Calculated properties

TaPNCl7 in P21/c by r2SCAN+rVV10 => electron effective mass 25.00 m_e
UPbNa2Br8 in P2/m by r2SCAN+U => electron effective mass 13.00 m_e
Sr2Ge (distrontium germanide) in Fm-3m by r2SCAN => electron effective mass 0.67 m_e
CuBaCsBr4 in P21/m by r2SCAN+rVV10 => electron effective mass 0.41 m_e
ordered Sc0.5In0.5N in R-3m by mTASK => electron effective mass 0.73 m_e
Tm5(BO3)2F9 in C2/c by r2SCAN => electron effective mass 0.95 m_e
CaSc2ZrO6 in R-3 by PBEsol (remark: doubtful) => electron effective mass 1.62 m_e
TcLi5N4 in Pmmn by r2SCAN => electron effective mass 1.90 m_e
CsRbMg2P2 in P4mm by PBEsol => electron effective mass 0.40 m_e
C15H9BrN2O3S in P-1 by r2SCAN+rVV10 => electron effective mass 5.20 m_e
KSr2F6 in Immm by r2SCAN => electron effective mass 4.20 m_e
YK3Sb2O6 in P-3m1 by r2SCAN => electron effective mass 0.82 m_e
CrGeSbO6 in P42nm by r2SCAN+U => electron effective mass 0.38 m_e
Li2MgGeCl6 in R3 by r2SCAN => electron effective mass 1.70 m_e
Ca3V2O8 (calcium orthovanadate) in R-3m by r2SCAN => electron effective mass 2.70 m_e
ordered In0.25Al0.75P0.75Sb0.25 in Pmm2, +1% [001] uniaxial strain by PBEsol => electron effective mass 0.30 m_e